We ran PET-MAD-S 1.6+D3(BJ) (machine-learned potential) on CaSiAs2 [I-42d] and found that its lowest ω_opt(Γ) (< 0 if imaginary) is 54.67 cm⁻¹.

When ScFeZn11 [C2/m] is calculated with r²SCAN, the E_form is -0.13 eV/atom.

When Cs2RbZnF6 [Fm-3m] is calculated with r²SCAN, the Vzz at the Cs nucleus is 0.00 ×10²¹ V/m², the Vzz at the Rb nucleus is 0.00 ×10²¹ V/m², the Vzz at the Zn nucleus is 0.00 ×10²¹ V/m², the Vzz at the F nucleus is 11.8 ×10²¹ V/m² and the F-site field-gradient asymmetry parameter is 0.00.

We ran r²SCAN on a (111)-oriented surface of intermetallic ReCuAl2 [P4/mmm] and found that its E_vac − EF is 4.81 eV.